Crystal; Space group; Theory; Theoretical onset above band gap [eV]; Onset of direct absorption at 10 per μm [eV]; Direct absorption at 589 nm [per μm]; Efficiency of an ideal solar cell 0.5 μm thick by direct absorption [%]
Na3PaPu3Se8; R-3m, #166; r²SCAN+rVV10 shifted to the HSE06 gap; 0.00; 1.75; 2.7; 25.0
CaFe2O4; Pmmn; r²SCAN+U shifted to the HSE06 gap; 1.25; 3.93; 0.00; 1.1
Ca3SnTe4; P4/mmm, #123; r²SCAN+rVV10 shifted to the HSE06 gap; 0.03; 1.21; 40; 30.3
YAg3Sc2Te6; C2/m, #12; r²SCAN+rVV10 shifted to the HSE06 gap; 0.56; 2.09; 11; 17.1